Calculated properties

Compound & Symmetry & Theory & Result \\
\hline
Zr5TiO2 & C2 & r2SCAN & magnetic moment 0.00 μB per formula unit \\
cubic HfOS & P2_13 & r2SCAN+rVV10 & magnetic moment per formula unit 0.00 μB \\